Simulation summary

Within r2SCAN+rVV10, MgCd2Cl6 [C2/m] is found to have an effective electron mass at 23° to the ab-plane normal of 0.40 m0, a me* along b of 0.41 m0 and a conduction-band effective mass at 23° from the a axis of 0.53 m0.
Fe3OF7 [Cc, No. 9] was studied in r2SCAN+U, where its average QTAIM atomic volume of Fe equals 7.7 Å3, its average QTAIM atomic volume of O equals 15.7 Å3 and its average QTAIM atomic volume of F equals 15.6 Å3.
Within r2SCAN+rVV10, La5Te5S2 [C2/m] is found to have a DOS at EF of 0.18 per eV per atom.
F on O's site next to Mg on Ti's site in anatase TiO2 [I41/amd] was studied in r²SCAN (remark: the host may rearrange around F_O–Mg_Ti(+1)), where its E(-/+) - E_VBM equals 0.22 eV.
Within r²SCAN, recoil-free γ-ray resonance absorption by iridium-193 in Ga2Ir2LaSr [P-3m1, No. 164] is found to have an Ir Mössbauer isomer shift with respect to iridium metal of 1.28 mm/s.
YCeBr5 [P21/m, No. 11] was studied in r2SCAN+rVV10 shifted to the HSE06 gap, where its static refractive index n(0) equals 2.45, its high-frequency dielectric constant equals 6.01, its refractive index at a wavelength of 589 nm equals 2.27, its birefringence Δn at long wavelengths equals 0.754, its birefringence at 589 nm equals 0.347 and its threshold energy for direct absorption of 1 per micrometer equals 1.10 eV.
Bi12O16F5 [P-1, No. 2] was studied in HSE06, where its largest sphere-integrated O moment magnitude equals 0.21 μ_B and its largest sphere-integrated Bi moment magnitude equals 0.13 μ_B.
Pt substituting for Mo in A15 Mo3Sn [Pm-3n] (1 in 24) was studied in vdW-DF2, where its substitutional energy equals 0.49 eV.